Calculated properties

* orthorhombic AlAgNa₂P₂ (Ibam): r2SCAN+rVV10 cell volume (Z = 4) 464.2 Å³
* cubic Y₈CP₆ (Fm3̄m): r²SCAN cell volume (Z = 4) 1417 Å³
* tetragonal ordered In₀.₅Ga₀.₅N (P4̄m2): PET-MAD-S 1.6 (machine-learned potential) cell volume 53.45 Å³, number of atoms in the cell 4
* tetragonal ZnCu₂O₄ (I4₁/amd): r2SCAN+U cell volume (Z = 4) 304.6 Å³
* Heusler InAu₂Y: r2SCAN+SOC cell volume (Z = 4) 333.8 Å³, volume per atom 20.86 Å³
* CdSiP2 (I-42d): PBE cell volume (16 atoms) 346.6 Å³
* triclinic AlMn₄Cu₇CaGe₃Se₁₆ (P1): HSE06 cell volume 752.6 Å³, number of formula units Z 1
* tetragonal FeCuSiO₄ (I4̄): r2SCAN+U cell volume 172.1 Å³, number of formula units Z 2
* orthorhombic BaSb₂S₄ (Cmcm): r2SCAN+rVV10 cell volume 719.0 Å³, number of formula units Z 4
* hexagonal Mn₁₀Ge₃Si₃ (P6̄2m): r²SCAN cell volume 212.5 Å³, number of formula units Z 1
* orthorhombic discandium trisulfide (Pnma): PBEsol cell volume 353.6 Å³, number of atoms in the cell 20, volume per atom 17.68 Å³
* Y2ZnTi2S7 (C2/m): r²SCAN cell volume (Z = 2) 459.1 Å³, volume per atom 19.13 Å³
* Li2MgI4 (Cmmm): HSE06 cell volume 431.5 Å³, number of formula units Z 2
* SnGeSi2O8 (Pm): rigid-ion Morse (force field) cell volume 113.5 Å³, number of formula units Z 1, volume per atom 9.458 Å³
* Y2NiZnSi2 (Pmm2): HSEsol cell volume 111.1 Å³, number of atoms in the cell 6
* AlB2-type TiB2 (P6/mmm): r²SCAN cell volume 25.53 Å³, number of formula units Z 1
* rhombohedral PtPdBr₆ (R3̄): SG4 cell volume (hexagonal axes, 24 atoms) 583.3 Å³, volume per atom 24.31 Å³
* monoclinic W₂Zn₃TeO₁₂ (P2/c): HSE06 cell volume (Z = 2) 400.0 Å³
* trigonal Zn₂MoWC (P3m1): r²SCAN cell volume (5 atoms) 66.60 Å³
* trigonal W₃ZrHf₂N₆ (P3): PET-MAD-S 1.6 (machine-learned potential) cell volume (12 atoms) 139.7 Å³
* triclinic TiCa₁₆Ge₁₅O₄₈ (P1̄): r2SCANh cell volume 824.0 Å³, number of formula units Z 1
* MnZnTe2 (R3m): PET-OMat-S (machine-learned potential) (remark: not the ground state) cell volume (hexagonal axes) 370.3 Å³, number of formula units Z 3
* rhombohedral CuYSeTe (R3̄m): PBEsol cell volume (hexagonal axes) 636.6 Å³, number of atoms in the cell 24
* monoclinic Ni₈CoFe₂Mn (C2/m): SevenNet-0 (machine-learned potential) cell volume 266.9 Å³, number of formula units Z 2